First-principles data

Within r²SCAN, TiPt5Si (titanium platinum silicide) (P4/mmm, #123) is found to have an energy above hull (E_hull) of 0.0 meV atom⁻¹, a cohesion energy of 6.29 eV per atom, a density of states at the Fermi energy of 0.20 per eV per atom, a bare electronic specific heat coefficient γ of 3.29 mJ/(mol K²), a theoretical density of 16.4 g/cm3 and a SOC-corrected formation energy of -0.867 eV per atom.
intermetallic Mg6In5Al (Immm, #71) was studied in r²SCAN, where its energy above hull (E_hull) equals 17 meV atom⁻¹, its cohesion energy equals 2.26 eV per atom, its density of states at the Fermi energy equals 0.35 per eV per atom, its bare electronic specific heat coefficient γ equals 10.0 mJ/(mol K²) and its theoretical density equals 4.69 g/cm3.